Computed values

| compound | symmetry | case | method | remark | result |
|---|---|---|---|---|---|
| O1-NiO2 | P-3m1 | - | r²SCAN+D3(BJ) | - | minimum optical phonon frequency ω_min at the Γ point (imaginary modes negative) 532.7 cm-1 |
| monoclinic Se5Sn | No. 12 | - | rVV10 | - | volume per atom 26.2 Å³ per atom |
| monoclinic Se4Te | No. 9 | - | r²SCAN+rVV10 | elastically unstable | single-crystal elastic constant C44 5.3 GPa; single-crystal elastic constant C55 9.1 GPa; single-crystal elastic constant C66 0.3 GPa; single-crystal elastic constant C15 -1.4 GPa; single-crystal elastic constant C25 -2.5 GPa; single-crystal elastic constant C35 -8.8 GPa |
| cubic Li2MgSi | No. 215 | P at the Si position (PSi), in the growth limit that most favours this defect | r²SCAN with HSE06 band edges | - | formation energy in the +1 charge state with the Fermi level at the valence band maximum 0.45 eV; formation energy in the 0 charge state with the Fermi level at the valence band maximum 0.92 eV |
| stannite Cu2HgGeTe4 | I-42m | - | HSEsol | - | heat of formation -0.21 eV/atom |
| triclinic Li2MnNpO6 | No. 1 | - | r²SCAN+U | - | heat of formation -2.33 eV/atom |
| rhombohedral Al4Co2Rh | No. 166 | - | AM05 | - | mean density of states in a window of roughly ±0.2 eV centred on EF 0.609 states/eV per atom |
| monoclinic BiNa2O4Y | No. 10 | - | DFT-PBEsol | - | calculated direct gap Eg,dir 2.338 eV |